Simulation summary

We ran DFT (PBEsol) on Tl3In3Ga2C6 (#6) and found that its volume of the conventional unit cell (14 atoms) is 234.7 Å³.